First-principles data

formula	symmetry	method	result
TiRuNiPt	Pmmm, no. 47	r2SCAN	volume of the conventional unit cell 54.03 Å³; number of formula units Z 1; volume per atom 13.51 Å³
WMoCrC3	P-6, no. 174	PET-OMat-S (machine-learned potential)	cell volume V 58.60 Å³; number of atoms in the cell 6; volume per atom 9.767 Å³
SnSi11	C222, no. 21	PBEsol	cell volume 385.7 Å³; number of formula units Z 2
Ti5Pt4Pd	P4/mmm, no. 123	PBEsol	conventional cell volume (10 atoms) 149.6 Å³
MnOs2O6	Pbcn	r²SCAN+U	cell volume V 391.0 Å³; number of atoms in the cell 36
LaScNiP2	P63mc	r2SCAN	unit cell volume (Z = 2) 190.3 Å³
Ga3Al2Bi2Sb3	C2	r²SCAN+D4	volume of the conventional unit cell 597.2 Å³; number of formula units Z 2; volume per atom 29.86 Å³
YPtP	P-6m2, no. 187	PET-OMAD-S (machine-learned potential)	unit cell volume (3 atoms) 55.66 Å³; volume per atom 18.55 Å³
ScInAl2N4	C2/m, no. 12	PET-OMat-S (machine-learned potential)	volume of the unit cell 165.0 Å³; number of formula units Z 2; volume per atom 10.31 Å³
PbAgTeF	P4/nmm	PBEsol	conventional cell volume (Z = 2) 174.0 Å³
ZrTc2Te	Fm-3m, no. 225	r²SCAN+rVV10	unit cell volume 268.0 Å³; number of atoms in the cell 16
ordered Li2Se0.25S0.75	Pm-3m, no. 221	PBE	unit cell volume (12 atoms) 194.0 Å³
Ag6P2O6SeS	R3, no. 146	r2SCAN	cell volume (hexagonal axes) 811.6 Å³; number of formula units Z 3; volume per atom 16.91 Å³
ZnAs	Pbca	rVV10	volume of the conventional unit cell 330.2 Å³; number of atoms in the cell 16
Cu2TiCl6	R3, no. 146	r²SCAN+D3(BJ)	volume of the unit cell (hexagonal axes) 582.4 Å³; number of formula units Z 3; volume per atom 21.57 Å³
Ga2AsSb	P3m1, no. 156	LDA	cell volume V 99.79 Å³; number of formula units Z 1